First-principles data

Formula, Symmetry, Case, Functional, Result
ScVPt2Sn2, Pmn21, "(010) surface, ending in ScSn over Pt", DFT (r2SCAN), "V magnetic moment (topmost sites, within atomic spheres) 1.78 Bohr magnetons"
Ni₃Se₄O₁₀Cl₂, "C2/m, #12", "(021) slab, top layer O (out of SeO), then Se (out of SeO) and NiO₂Cl", r2SCAN+U, "Ni magnetic moment (topmost sites, within atomic spheres) 1.67 Bohr magnetons"
NiPt, "C2/m, #12", "(001) slab, top layer Ni, then Pt", DFT (r2SCAN), "Ni magnetic moment (topmost sites, within atomic spheres) 1.08 Bohr magnetons; Pt magnetic moment (topmost sites, within atomic spheres) 0.35 Bohr magnetons"
CeOs₄B₄, "P4₂/n, #86", "(001) slab, top layer Os₂B₂, then Ce", DFT (r2SCAN), "Ce magnetic moment (topmost sites, within atomic spheres) 0.92 Bohr magnetons"
Ba₂CuSi₂O₇, "P4̄2₁m, #113", "(201) slab, top layer O (out of SiO), then a half-occupied layer of O, a half-occupied layer of O, SiO, Si (out of SiO) and 2 Ba", DFT (r2SCAN), "Cu magnetic moment (topmost sites, within atomic spheres) 0.59 Bohr magnetons"
AgPtF₆, "P1̄, #2", "(011̄) slab, top layer F, then F and 2 F", DFT (r2SCAN), "Ag magnetic moment (topmost sites, within atomic spheres) 0.39 Bohr magnetons"
Rb₂Ni(H₂P₂O₇)₂·2H₂O, "P1̄, #2", "(001) slab, top layer O, then HO", r2SCAN+U, "Ni magnetic moment (topmost sites, within atomic spheres) 1.74 Bohr magnetons"
NiGa2O4, Imma, "(110) surface, ending in half a plane of Ga over NiGaO4", r2SCAN+U, "Ni magnetic moment (topmost sites, within atomic spheres) 1.63 Bohr magnetons"
green phase Y211, -, "(011) slab, top layer Cu, then 2 O", DFT (r2SCAN), "Cu magnetic moment (topmost sites, within atomic spheres) 0.50 Bohr magnetons"
full-Heusler Fe₂VSi, -, "(100) slab, top layer a half-occupied layer of VSi, then 2 Fe", DFT (r2SCAN), "Fe magnetic moment (topmost sites, within atomic spheres) 2.54 Bohr magnetons"
Ba₂AgMoO₆, "C2/m, #12", "(201̄) slab, top layer a half-occupied layer of Ag, then BaO₂", DFT (r2SCAN), "Ag magnetic moment (topmost sites, within atomic spheres) 0.01 Bohr magnetons"
AgRuF₆, "R3̄, #148", "(101̄4) slab, top layer F, then F", DFT (r2SCAN), "Ru magnetic moment (topmost sites, within atomic spheres) 1.56 Bohr magnetons"
NiGaCr₄S₈, "F4̄3m, #216", "(110) slab, top layer S (out of CrS₂), then CrS (out of CrS₂), NiGaCr₂S₄ and CrS₂", DFT (r2SCAN), "Cr magnetic moment (topmost sites, within atomic spheres) 2.66 Bohr magnetons; Ni magnetic moment (topmost sites, within atomic spheres) 0.80 Bohr magnetons"
3R-AgNiO2, R-3m, "(10-11) surface, ending in half a plane of Ni over O", DFT (r2SCAN), "Ni magnetic moment (topmost sites, within atomic spheres) 1.33 Bohr magnetons"
NaYbS₂, "R3̄m, #166", "(0001) slab, top layer a half-occupied layer of Na, then S", DFT (r2SCAN), "Yb magnetic moment (topmost sites, within atomic spheres) 0.75 Bohr magnetons"
MnSnF₆, "R3̄, #148", "(101̄4) slab, top layer F, then F", r2SCAN+U, "Mn magnetic moment (topmost sites, within atomic spheres) 4.09 Bohr magnetons"